Calculated properties

Lu6WO12 (R-3) by DFT (r2SCAN) → strongest infrared line 317 cm-1, strongest infrared line's intensity 6214 km/mol, total infrared intensity 18699 km/mol, highest polar longitudinal frequency 696 cm-1
Na6MnTe4 (P6_3mc) by r2SCAN+rVV10 and HSE06 → strongest infrared line 115 cm-1, strongest infrared line's intensity 411 km/mol, total infrared intensity 1444 km/mol, highest polar longitudinal frequency 221 cm-1
Ta2VF12 (P-1) by r2SCAN+U+rVV10 and HSE06 → strongest infrared line 561 cm-1, strongest infrared line's intensity 950 km/mol, total infrared intensity 4172 km/mol, highest polar longitudinal frequency 739 cm-1
BaSrCa2Sb2O (I4mm) by r2SCAN+rVV10 and r2SCAN → strongest infrared line 274 cm-1, strongest infrared line's intensity 1581 km/mol, total infrared intensity 3324 km/mol, highest polar longitudinal frequency 342 cm-1
Bi2Cu(SeO3)4 (P2_1/c) by r2SCAN and HSE06 → strongest infrared line 647 cm-1, strongest infrared line's intensity 1775 km/mol, total infrared intensity 12954 km/mol, highest polar longitudinal frequency 842 cm-1
BaCo3O6 (C2/m) by r2SCAN+U and PBEsol+U → strongest infrared line 589 cm-1, strongest infrared line's intensity 2044 km/mol, total infrared intensity 5230 km/mol, highest polar longitudinal frequency 677 cm-1
ZnVF6 (P-1) by r2SCAN+U and HSE06 → strongest infrared line 573 cm-1, strongest infrared line's intensity 934 km/mol, total infrared intensity 3511 km/mol, highest polar longitudinal frequency 737 cm-1
Sc2Te3 (P-31c) by r2SCAN+rVV10 and r2SCAN → strongest infrared line 187 cm-1, strongest infrared line's intensity 1058 km/mol, total infrared intensity 2993 km/mol, highest polar longitudinal frequency 281 cm-1
olivine LiCoPO4 by r2SCAN+U and HSE06 → strongest infrared line 934 cm-1, strongest infrared line's intensity 881 km/mol, total infrared intensity 4280 km/mol, highest polar longitudinal frequency 1176 cm-1
La2NiCoO6 (R-3) by r2SCAN+U and HSE06 → strongest infrared line 584 cm-1, strongest infrared line's intensity 1962 km/mol, total infrared intensity 8519 km/mol, highest polar longitudinal frequency 652 cm-1
half-Heusler ScNiSb by DFT (r2SCAN) → strongest infrared line 244 cm-1, strongest infrared line's intensity 508 km/mol, total infrared intensity 713 km/mol, highest polar longitudinal frequency 265 cm-1
KAlMo2O8 (P-3m1) by DFT (r2SCAN) → strongest infrared line 873 cm-1, strongest infrared line's intensity 4270 km/mol, total infrared intensity 9232 km/mol, highest polar longitudinal frequency 1011 cm-1
LiSr2Fe2N3 (C2/c) by r2SCAN and HSE06 → strongest infrared line 607 cm-1, strongest infrared line's intensity 1367 km/mol, total infrared intensity 4633 km/mol, highest polar longitudinal frequency 691 cm-1
FeGeO3 clinopyroxene (C2/c) by r2SCAN+U and HSE06 → strongest infrared line 737 cm-1, strongest infrared line's intensity 502 km/mol, total infrared intensity 2890 km/mol, highest polar longitudinal frequency 863 cm-1
eitelite Na2Mg(CO3)2 by DFT (r2SCAN) → strongest infrared line 1450 cm-1, strongest infrared line's intensity 4741 km/mol, total infrared intensity 6577 km/mol, highest polar longitudinal frequency 1591 cm-1
CsCl-type CsBr (Pm-3m) by r2SCAN+rVV10 and r2SCAN → strongest infrared line 78 cm-1, strongest infrared line's intensity 98.7 km/mol, total infrared intensity 98.7 km/mol, highest polar longitudinal frequency 116 cm-1; vs observed: zone-centre LO phonon 112 cm⁻¹ (infrared reflectivity oscillator fit)
ScInO3 (P6_3/mmc) by DFT (r2SCAN) → strongest infrared line 315 cm-1, strongest infrared line's intensity 1395 km/mol, total infrared intensity 4372 km/mol, highest polar longitudinal frequency 734 cm-1
alpha-Cs2CdI4 (P2_1/m) by r2SCAN+rVV10 and r2SCAN → strongest infrared line 146 cm-1, strongest infrared line's intensity 52.0 km/mol, total infrared intensity 290 km/mol, highest polar longitudinal frequency 168 cm-1
Rb3AuSn4 (Pmmn) by DFT (r2SCAN) → strongest infrared line 66 cm-1, strongest infrared line's intensity 68.7 km/mol, total infrared intensity 262 km/mol, highest polar longitudinal frequency 183 cm-1
Hg2Cd3SeS4 (I-4m2) by r2SCAN+rVV10 and r2SCAN → strongest infrared line 218 cm-1, strongest infrared line's intensity 805 km/mol, total infrared intensity 3139 km/mol, highest polar longitudinal frequency 288 cm-1
Sr2FeCrAsO3 (P4/nmm) by r2SCAN and PBEsol+U → strongest infrared line 379 cm-1, strongest infrared line's intensity 1520 km/mol, total infrared intensity 5832 km/mol, highest polar longitudinal frequency 693 cm-1
Sc3RhS6 (R-3) by DFT (r2SCAN) → strongest infrared line 316 cm-1, strongest infrared line's intensity 1598 km/mol, total infrared intensity 6882 km/mol, highest polar longitudinal frequency 375 cm-1
In3(PO4)2 (I-43d) by DFT (r2SCAN) → strongest infrared line 1037 cm-1, strongest infrared line's intensity 3309 km/mol, total infrared intensity 10233 km/mol, highest polar longitudinal frequency 1112 cm-1
Mg2Ga2Se2S3 (P-3m1) by r2SCAN+rVV10 and r2SCAN → strongest infrared line 263 cm-1, strongest infrared line's intensity 1419 km/mol, total infrared intensity 3177 km/mol, highest polar longitudinal frequency 462 cm-1